Simulation summary

Ca2HfPt4Ga3 (P-4m2)
functional: r²SCAN
states at the Fermi level: 0.51 per eV per atom

Fe2RhPt2 (C2/m)
functional: r²SCAN
states at the Fermi level: 0.58 per eV per atom

Y₆Al₂N (Fm3̄m, #225)
functional: r²SCAN
states at the Fermi level: 0.84 per eV per atom

ScMgPdCu (F4̄3m, #216)
functional: r²SCAN
states at the Fermi level: 0.60 per eV per atom

YScAu₄Zn₂ (R3̄m, #166)
functional: r²SCAN
states at the Fermi level: 0.44 per eV per atom

Ti₈VSn₂ (Immm, #71)
functional: r²SCAN
states at the Fermi level: 0.70 per eV per atom

V₂Mo₃Cr₄ (P3̄m1, #164)
functional: r²SCAN
states at the Fermi level: 0.53 per eV per atom

Cr₃NiRh₆ (P2₁/m, #11)
functional: r²SCAN
states at the Fermi level: 0.92 per eV per atom

Ti₁₀O₁₃ (C2/m, #12)
functional: r2SCAN+U
states at the Fermi level: 0.089 per eV per atom

ReOs₃ (P6₃/mmc, #194)
functional: r²SCAN
states at the Fermi level: 0.55 per eV per atom

Ti₄TaIn (C2/m, #12)
functional: r²SCAN
states at the Fermi level: 1.02 per eV per atom

BaLaMg₁₇ (R3m, #160)
functional: r²SCAN
states at the Fermi level: 0.48 per eV per atom

LiRhSn₄ (I4/mcm, #140)
functional: r²SCAN
states at the Fermi level: 0.20 per eV per atom

YZrCu₂ (P4/mmm, #123)
functional: r²SCAN
states at the Fermi level: 0.72 per eV per atom

Sc4SbAs2Se (P2/m)
functional: r²SCAN
states at the Fermi level: 0.27 per eV per atom

CaPd₄In₃ (P4/mmm, #123)
functional: r²SCAN
states at the Fermi level: 0.38 per eV per atom